crystal & case & method & remark & result \\
\hline
non-crystalline Al$_2$HfO$_5$ & I substituting for O (I$_\text{O}$) & HSE06 & this method failed its lab check; a learned potential made the glass & standard deviation of the (0/-1) trap level above E$_V$ among sites 0.40 eV; standard deviation of the (+1/-1) trap level above E$_V$ among sites 0.36 eV \\
non-crystalline InGaZnO$_4$ & Si substituting for O (Si$_\text{O}$) & HSE06 & this method failed its lab check; a learned potential made the glass; only 2 of 6 sites gave a value & standard deviation of the (+1/0) trap level above E$_V$ among sites 0.54 eV \\
amorphous TiO2 & Sn on Ti's site & HSE06 & this method failed its lab check; a learned potential made the glass; the carrier often lies away from the defect & standard deviation of the (+1/0) trap level above E$_V$ among sites 0.11 eV; standard deviation of the (0/-1) trap level above E$_V$ among sites 0.07 eV; standard deviation of the (-1/-2) trap level above E$_V$ among sites 0.31 eV \\
non-crystalline Ta$_2$O$_5$ & Zn interstitial (Zn$_\text{i}$) & HSE06 & this method failed its lab check; a learned potential made the glass & standard deviation of the (+2/0) trap level above E$_V$ among sites 0.15 eV \\
non-crystalline GeO$_2$ & F interstitial (F$_\text{i}$) & HSE06 & this method failed its lab check; a learned potential made the glass & standard deviation of the (0/-1) trap level above E$_V$ among sites 0.23 eV \\
non-crystalline SiO$_2$ & Mo substituting for Si (Mo$_\text{Si}$) & HSE06 & this method failed its lab check; a learned potential made the glass; HSE06 spreads holes too much in silica & standard deviation of the (+2/+1) trap level above E$_V$ among sites 0.33 eV; standard deviation of the (+1/0) trap level above E$_V$ among sites 0.10 eV; standard deviation of the (0/-1) trap level above E$_V$ among sites 0.17 eV \\
non-crystalline Y$_2$O$_3$ & Zn substituting for Y (Zn$_\text{Y}$) & HSE06 & this method failed its lab check; a learned potential made the glass & standard deviation of the (0/-1) trap level above E$_V$ among sites 0.24 eV \\
non-crystalline WO$_3$ & Co substituting for W (Co$_\text{W}$) & HSE06 & this method failed its lab check; a learned potential made the glass; often metastable & standard deviation of the (-1/-2) trap level above E$_V$ among sites 0.40 eV \\
non-crystalline LaAlO$_3$ & B substituting for Al (B$_\text{Al}$) & HSE06 & this method failed its lab check; a learned potential made the glass; the carrier often lies away from the defect & standard deviation of the (0/-1) trap level above E$_V$ among sites 0.26 eV \\
non-crystalline ZrO$_2$ & Co interstitial (Co$_\text{i}$) & HSE06 & this method failed its lab check; a learned potential made the glass & standard deviation of the (+3/+2) trap level above E$_V$ among sites 0.33 eV; standard deviation of the (+2/+1) trap level above E$_V$ among sites 0.19 eV; standard deviation of the (+1/0) trap level above E$_V$ among sites 0.26 eV \\
non-crystalline Al$_3$NO$_3$ & Au substituting for Al (Au$_\text{Al}$) & HSE06 & this method failed its lab check in oxides; a learned potential made the glass & standard deviation of the (0/-1) trap level above E$_V$ among sites 0.47 eV; standard deviation of the (-1/-2) trap level above E$_V$ among sites 0.40 eV; standard deviation of the (0/-2) trap level above E$_V$ among sites 0.40 eV \\